Calculated properties

When zinc-blende gallium monophosphide is calculated with PET-OMat-S (machine-learned potential), the conventional cell volume is 167.0 Å³ and the number of formula units Z is 4. We ran DFT-LDA on Pt (Fm-3m) and found that its conventional cell volume (4 atoms) is 58.76 Å³ and its volume per atom is 14.69 Å³. When the Mg-Cd-Ga compound MgCdGa7 (Imm2) is calculated with HISS, the conventional cell volume is 336.6 Å³ and the number of atoms in the cell is 18. We ran r2SCAN meta-GGA on Sr6AgAu2N (P21/c) and found that its cell volume V is 634.8 Å³, its number of atoms in the cell is 20 and its volume per atom is 31.74 Å³. When K3YF6 (P21/c) is calculated with GGA-PBE, the unit cell volume (20 atoms) is 390.2 Å³. When the Ag-Pt-Cu-Al compound Ag2PtCu4Al3 (P3m1) is calculated with EAM (force field), the cell volume V (10 atoms) is 159.4 Å³. We ran r2SCAN+rVV10 on the potassium tin arsenide KSnAs (P63mc) and found that its cell volume V is 187.9 Å³ and its number of formula units Z is 2. When Mn3Mg2STe4 (R3m) is calculated with r2SCAN meta-GGA (remark: not the ground state), the unit cell volume (hexagonal axes) is 917.3 Å³, the number of formula units Z is 3 and the volume per atom is 30.58 Å³. We ran r2SCAN meta-GGA on YScTe (P4/nmm) and found that its volume of the conventional unit cell (6 atoms) is 150.5 Å³ and its volume per atom is 25.09 Å³. When Sr2Ag2CoO2Se2 (I4/mmm) is calculated with PET-OMat-S (machine-learned potential), the unit-cell volume (Z = 2) is 338.6 Å³. When Mg2ZnO3 (C2/c) is calculated with rigid-ion Morse (force field), the unit-cell volume (Z = 4) is 224.8 Å³. We ran PET-OMAD-S (machine-learned potential) on the Sc-Ir-Ga compound Sc5Ir4Ga (P4/mmm) and found that its cell volume (10 atoms) is 166.0 Å³.